crystal, space group, functional, remark, result
AgAlO2, Pna21, MACE-MPA-0 (machine-learned potential), -, volume of the conventional unit cell 212.3 Å³; number of atoms in the cell 16
K4ZnP2, R-3m, DFT-PBE, -, conventional cell volume (hexagonal axes) 734.1 Å³; number of formula units Z 3
Y4Ir3Pd, P4/mmm, DFT-r2SCAN, -, unit-cell volume 161.9 Å³; number of formula units Z 1
C4H6O2, P2_1/c, rVV10, -, volume of the unit cell 801.7 Å³; number of formula units Z 8
Ca4Cu, C2/m, DFT-r2SCAN, -, volume of the unit cell 699.6 Å³; number of atoms in the cell 20; volume per atom 34.98 Å³
Pt8SnGe, C2/m, HSE03, -, unit cell volume 338.3 Å³; number of formula units Z 2; volume per atom 16.91 Å³
ThSi2-type yttrium disilicide, -, DFT-r2SCAN, -, cell volume 230.2 Å³; number of atoms in the cell 12
VRu2Si, P4/mmm, SCAN+rVV10, -, volume of the unit cell (Z = 1) 50.32 Å³
RbTaI6, R-3m, DFT-PBEsol, doubtful: it relaxed to a cell whose proportions differ from the given one's by over 8%, cell volume V (hexagonal axes) 1001 Å³; number of formula units Z 3
Na2Fe2OSe2, I4/mmm, DFT-r2SCAN, -, volume of the conventional unit cell (14 atoms) 244.0 Å³; volume per atom 17.43 Å³
hexagonal copper(II) selenide, -, r2SCAN+D4, -, conventional cell volume (12 atoms) 235.2 Å³; volume per atom 19.60 Å³
TlHfS2F, P2_1/m, SevenNet-l3i5 (machine-learned potential), -, cell volume 244.5 Å³; number of atoms in the cell 10; volume per atom 24.45 Å³
AcAlO3, Pm-3m, DFT-r2SCAN, -, unit-cell volume 57.65 Å³; number of atoms in the cell 5
Sr3SnSe2S2, Cm, r2SCAN+rVV10, -, unit cell volume 460.2 Å³; number of formula units Z 2; volume per atom 28.76 Å³
NiAu2In4, R-3m, SevenNet-0 (machine-learned potential), -, "cell volume V (hexagonal axes, 21 atoms) 461.9 Å³"
Au2Al, Pnma, PET-OMat-S (machine-learned potential), -, unit cell volume (12 atoms) 202.6 Å³; volume per atom 16.88 Å³